Simulation summary

r2SCAN meta-GGA gives orthorhombic Zn5Ag3Sr2 in Ibam an electrons per atom (filled shells, Ag 4d) of 9.9, a band centre from the Fermi level (filled shells, Ag 4d) of -5.13 eV, an electrons per atom (filled shells, Zn 3d) of 10 and a band centre from the Fermi level (filled shells, Zn 3d) of -7.49 eV.